Computed values

LiTl3F6 in Fm-3m by DFT-r2SCAN → total magnetic moment per formula unit 0.00 μB
cubic Rb2NpCl6 in Fm-3m, cubic by r2SCAN+U → total magnetic moment per formula unit 3.00 μB
monoclinic Fe3Co3Rh2 in Cm, monoclinic by DFT-r2SCAN → total magnetic moment per formula unit 16.82 μB
monoclinic Sc2V3O8 in C2/m, monoclinic by DFT-HSE06 (remark: other calculations of this phase find no net moment) → total magnetic moment per formula unit 5.00 μB
LaPd2Ga3 in P6/mmm by r2SCAN+rVV10 → total magnetic moment per formula unit 0.00 μB
orthorhombic Mn2CrHf2N5 in Cmc21, orthorhombic by r2SCAN+rVV10 → total magnetic moment per formula unit 0.00 μB
monoclinic Zr2TaC3 in C2/m, monoclinic by DFT-PBE → total magnetic moment per formula unit 0.00 μB
triclinic NaSr8Cu3(AsO4)7(SO4) in P1, triclinic by r2SCAN+U (remark: the magnetic order is undecided) → total magnetic moment per formula unit 1.00 μB
tetragonal ScCoAsH in P4/nmm, tetragonal by DFT-r2SCAN → total magnetic moment per formula unit 0.70 μB
orthorhombic KAuFeF5 in Imma, orthorhombic by PBE+U → total magnetic moment per formula unit 0.00 μB
cubic Rb4KHg3F12 in Im-3m, cubic by DFT-r2SCAN → total magnetic moment per formula unit 1.0 μB
rhombohedral PrAgAl2 in R-3m, rhombohedral by DFT-r2SCAN (remark: 4f moments left out) → total magnetic moment per formula unit 0.00 μB
orthorhombic RbUAuSe3 in Cmcm, orthorhombic by DFT-PBEsol → total magnetic moment per formula unit 2.00 μB
V2SnC MAX phase in P63/mmc by DFT-r2SCAN → total magnetic moment per formula unit 0.00 μB
tetragonal Li2ZnSnTe4 in I-4, tetragonal by r2SCAN+rVV10 → total magnetic moment per formula unit 0.00 μB
CrRh2Te4 in C2/m by DFT (LDA) (remark: other calculations of this phase find no net moment) → total magnetic moment per formula unit 2.74 μB
tetragonal SrMg2Pd2 in I4/mmm, tetragonal by DFT-r2SCAN → total magnetic moment per formula unit 0.00 μB
Bi4O5Te in P1 by r2SCAN+rVV10 → total magnetic moment per formula unit 0.00 μB
K2Hf(AsO4)2 in P-3 by DFT-r2SCAN → total magnetic moment per formula unit 0.00 μB
orthorhombic NaBa2O in Cmme, orthorhombic by DFT-r2SCAN → total magnetic moment per formula unit 0.00 μB
monoclinic Sn2OS3 in C2/m, monoclinic by r2SCAN+rVV10 → total magnetic moment per formula unit 0.00 μB
Bi3AsO6 in P21 by DFT-r2SCAN → total magnetic moment per formula unit 0.00 μB
orthorhombic NaBa2VO5 in Pnma, orthorhombic by DFT-r2SCAN → total magnetic moment per formula unit 0.00 μB
MgHgSe2 in Pmn21 by r2SCAN+rVV10 → total magnetic moment per formula unit 0.00 μB
monoclinic cuprous chromite in C2/m, monoclinic by optB86b-vdW → total magnetic moment per formula unit 0.00 μB
TaO(AsO4) in P4/n by DFT-r2SCAN → total magnetic moment per formula unit 0.00 μB
In3VO4 in P63 by r2SCAN+U → total magnetic moment per formula unit 0.00 μB
rutile tin dioxide by B3LYP → total magnetic moment per formula unit 0.00 μB
Ca2FeTa2O8 in C2/c by r2SCAN+U → total magnetic moment per formula unit 4.00 μB
monoclinic Cs2S2O5 in P21/m, monoclinic by r2SCAN+rVV10 → total magnetic moment per formula unit 0.00 μB
cubic Fe3PdP in Pm-3m, cubic by DFT-HSE06 (remark: another spin order may be lower) → total magnetic moment per formula unit 9.20 μB
rhombohedral BaPdPt2 in R-3m, rhombohedral by DFT-r2SCAN → total magnetic moment per formula unit 0.00 μB